Computed values

| Crystal | Space group | System | Functional | Remark | Result |
|---|---|---|---|---|---|
| AmTeO5 | P-1, no. 2 | - | DFT (r2SCAN) | - | DOS effective mass md* of the conduction band 15 m₀; Nc at room temperature 1.4e+21 per cm³; energy distance to the next-lowest conduction band with the same spin orientation 0.07 eV; mh 7.6 m₀; hole density-of-states effective mass 9.0 m₀; effective density of states at the valence band edge at room temperature 6.8e+20 per cm³ |
| Ni2Co2Cr | C2/m, no. 12 | - | LDA (VWN) | doubtful | average DOS within approximately ±0.4 eV of the Fermi level 1.404 states/eV per atom; degree of spin polarisation around EF -31.71 %; largest atomic spin magnetic moment 1.281 μ_B |
| titanite-type CaGe2O5 | C2/c | N on O's site, site 8f at 0.19 0.44 0.93, in the growth that favours it most | r²SCAN with HSE06 band edges | - | formation energy at the VBM for charge state +3 -0.01 eV; formation energy at the VBM for charge state +2 0.54 eV; formation energy at the VBM for charge state 0 3.10 eV; formation energy at the VBM for charge state -1 5.21 eV |
| Li2KSb | Fm-3m, no. 225 | - | DFT (PBEsol) | doubtful | isotopically pure lattice thermal conductivity κ_pure at room temperature, averaged over x, y and z 1.770 W m⁻¹ K⁻¹ |